Simulation summary

[DFT (r2SCAN)] MnPPd [P4/nmm]: net moment = 2.03 μB per formula unit
[PBE+U] PbMnO4 [P21/c] (remark: another spin order may be lower): net moment = 1.00 μB per formula unit
[HSE06+D3] Mo7S61Se5W2 [P1]: net moment = 0.00 μB per formula unit
[r²SCAN+U] Mg2O4V [I4_1/amd] (remark: the magnetic order is undecided): net moment = 1.00 μB per formula unit
[r²SCAN+rVV10] BeS3Zn2 [Imm2]: net moment = 0.00 μB per formula unit
[r²SCAN+D4] GST124 [R3m]: net moment = 0.00 μB per formula unit
[r²SCAN+rVV10] calcium chlorite [C2/m]: net moment = 0.00 μB per formula unit
[DFT (r2SCAN)] LaN3W2 [P4/mmm]: net moment = 0.00 μB per formula unit
[DFT (r2SCAN)] DyGa3 [Pm-3m] (remark: 4f moments left out): net moment = 0.00 μB per formula unit
[DFT (r2SCAN)] Al3LaSc5 [P6_3/mcm]: net moment = 0.00 μB per formula unit
[DFT (PBEsol)] Fe2O6SrTi [P4/mmm] (remark: doubtful; another spin order may be lower): net moment = 3.87 μB per formula unit
[DFT (r2SCAN)] Tl2MnScO6 [P1]: net moment = 0.00 μB per formula unit
[DFT-LDA] ClFe2I5 [Amm2] (remark: another spin order may be lower): net moment = 7.72 μB per formula unit
[r²SCAN+U] CrF6Ti [P4/mmm] (remark: the magnetic order is undecided): net moment = 4.0 μB per formula unit
[r²SCAN+rVV10] BiO5Sc2 [C2/c]: net moment = 0.00 μB per formula unit
[r²SCAN0] Ba7O32SbSr8 [P1] (remark: the magnetic order is undecided): net moment = 1.00 μB per formula unit
[r²SCAN+U] GdMnSbO6 [P312]: net moment = 0.00 μB per formula unit
[DFT (r2SCAN)] Mg3RuO5 [C2/c] (remark: the magnetic order is undecided): net moment = 2.00 μB per formula unit
[r²SCAN+U] barium chromate(V) [C2]: net moment = 2.00 μB per formula unit
[r²SCAN+D4] bromine azide [Pmc2_1]: net moment = 0.00 μB per formula unit
[DFT (r2SCAN)] Hf2O6Zr [P-62m]: net moment = 0.00 μB per formula unit
[DFT (r2SCAN)] GeO6RuSi [P-42_1m]: net moment = 0.00 μB per formula unit
[DFT (r2SCAN)] HfTaSi [P4/mbm]: net moment = 0.00 μB per formula unit
[DFT (r2SCAN)] PdPt3 [P6_3/mmc]: net moment = 0.00 μB per formula unit
[PBEsol+SOC] CaMnAl6 [P4/mmm] (remark: another spin order may be lower): net moment = 2.37 μB per formula unit
[WC] Ca2CoO2S2Zn [P3m1] (remark: another spin order may be lower): net moment = 2.90 μB per formula unit
[DFT (r2SCAN)] Au5Rh [Amm2]: net moment = 0.00 μB per formula unit
[DFT (PBEsol)] hexagonal neodymium oxide (remark: other calculations of this phase find no net moment): net moment = 6.0 μB per formula unit
[DFT-LDA] Mg3NiO4 [Pm-3m]: net moment = 0.00 μB per formula unit
[DFT (r2SCAN)] TaTe [R3m]: net moment = 0.00 μB per formula unit
[DFT (PBE)] Co3Fe3Ga2 [Im-3m]: net moment = 11.2 μB per formula unit
[DFT (PBE)] CdCuO2 [R3m] (remark: doubtful; another spin order may be lower): net moment = 0.56 μB per formula unit